Calculated properties

We ran DFT-HSE06 on a Sr_Hf-v_O pair in monoclinic hafnium oxide (remark: the host may rearrange around Sr_Hf–v_O(+2); a lower state of Sr_Hf–v_O(+2) may be missing) and found that its metastable E(2+/+) - E_VBM is 1.06 eV and its metastable E_CBM - E(2+/+) is 4.62 eV.